Calculated properties

Q: What does r²SCAN+rVV10 give for BSe in R-3m?
A: The root-mean-square displacement of B along one axis at 0 K is 0.055 Å and the root-mean-square displacement of Se along one axis at 0 K is 0.037 Å.

Q: What does r2SCAN give for InAsO4 (indium orthoarsenate) in Pnma?
A: The root-mean-square displacement of In along one axis at 0 K is 0.036 Å, the root-mean-square displacement of As along one axis at 0 K is 0.035 Å and the root-mean-square displacement of O along one axis at 0 K is 0.059 Å.

Task: estimate the r²SCAN+rVV10 result for ordered Hg0.125Cd0.875Te in F-43m.
Answer: root-mean-square displacement of Hg along one axis at 0 K 0.048 Å, root-mean-square displacement of Cd along one axis at 0 K 0.049 Å and root-mean-square displacement of Te along one axis at 0 K 0.043 Å

Q: What does r²SCAN+rVV10 give for CsCl-type barium monotelluride?
A: The root-mean-square displacement of Ba along one axis at 0 K is 0.046 Å and the root-mean-square displacement of Te along one axis at 0 K is 0.043 Å.

Q: What does r2SCAN give for Bi1 Mg3 N1 in Pm-3m?
A: The root-mean-square displacement of Mg along one axis at 0 K is 0.058 Å, the root-mean-square displacement of Bi along one axis at 0 K is 0.032 Å and the root-mean-square displacement of N along one axis at 0 K is 0.057 Å.

Q: What does r²SCAN+rVV10 give for C4H8Cl2CoO2 in C2/c?
A: The root-mean-square displacement of Co along one axis at 0 K is 0.048 Å, the root-mean-square displacement of H along one axis at 0 K is 0.134 Å, the root-mean-square displacement of C along one axis at 0 K is 0.066 Å, the root-mean-square displacement of O along one axis at 0 K is 0.064 Å and the root-mean-square displacement of Cl along one axis at 0 K is 0.060 Å.

Task: estimate the r2SCAN result for ZnBeS2 in Pmn21.
Answer: root-mean-square displacement of Zn along one axis at 0 K 0.046 Å, root-mean-square displacement of Be along one axis at 0 K 0.068 Å and root-mean-square displacement of S along one axis at 0 K 0.047 Å

Task: estimate the r²SCAN+rVV10 result for BaIn2Te2S2 in Cccm.
Answer: root-mean-square displacement of Ba along one axis at 0 K 0.045 Å, root-mean-square displacement of In along one axis at 0 K 0.044 Å, root-mean-square displacement of Te along one axis at 0 K 0.043 Å and root-mean-square displacement of S along one axis at 0 K 0.058 Å

Q: What does r²SCAN+U give for Fe1 O4 Rh1 Zn1 in Imma?
A: The root-mean-square displacement of Zn along one axis at 0 K is 0.041 Å, the root-mean-square displacement of Fe along one axis at 0 K is 0.040 Å, the root-mean-square displacement of Rh along one axis at 0 K is 0.029 Å and the root-mean-square displacement of O along one axis at 0 K is 0.051 Å.

Task: estimate the r2SCAN result for Ca1 O1 S2 V1 in C2/m.
Answer: root-mean-square displacement of Ca along one axis at 0 K 0.051 Å, root-mean-square displacement of V along one axis at 0 K 0.050 Å, root-mean-square displacement of O along one axis at 0 K 0.057 Å and root-mean-square displacement of S along one axis at 0 K 0.051 Å

Q: What does r²SCAN+U+rVV10 give for F2 Ni1 O6 S2 in P-3?
A: The root-mean-square displacement of Ni along one axis at 0 K is 0.044 Å, the root-mean-square displacement of S along one axis at 0 K is 0.044 Å, the root-mean-square displacement of O along one axis at 0 K is 0.063 Å and the root-mean-square displacement of F along one axis at 0 K is 0.068 Å.

Q: What does r²SCAN+U give for Fe1 Ga1 La2 O6 in P21/c?
A: The root-mean-square displacement of La along one axis at 0 K is 0.034 Å, the root-mean-square displacement of Fe along one axis at 0 K is 0.037 Å, the root-mean-square displacement of Ga along one axis at 0 K is 0.035 Å and the root-mean-square displacement of O along one axis at 0 K is 0.057 Å.

Task: estimate the r2SCAN result for Cu2 Zn1 Zr1 in Fm-3m.
Answer: root-mean-square displacement of Zr along one axis at 0 K 0.038 Å, root-mean-square displacement of Cu along one axis at 0 K 0.048 Å and root-mean-square displacement of Zn along one axis at 0 K 0.044 Å

Task: estimate the r2SCAN result for Ba6 O12 Ru2 Zn1 in C2/m.
Answer: root-mean-square displacement of Ba along one axis at 0 K 0.036 Å, root-mean-square displacement of Zn along one axis at 0 K 0.043 Å, root-mean-square displacement of Ru along one axis at 0 K 0.030 Å and root-mean-square displacement of O along one axis at 0 K 0.060 Å

Task: estimate the r²SCAN+U result for Fe1 O7 Sb1 Y2 in Imma.
Answer: root-mean-square displacement of Y along one axis at 0 K 0.038 Å, root-mean-square displacement of Fe along one axis at 0 K 0.038 Å, root-mean-square displacement of Sb along one axis at 0 K 0.027 Å and root-mean-square displacement of O along one axis at 0 K 0.054 Å

Task: estimate the r²SCAN+rVV10 result for Br4 Nb1 O1 Tl1 in C2.
Answer: root-mean-square displacement of Tl along one axis at 0 K 0.049 Å, root-mean-square displacement of Nb along one axis at 0 K 0.039 Å, root-mean-square displacement of O along one axis at 0 K 0.063 Å and root-mean-square displacement of Br along one axis at 0 K 0.051 Å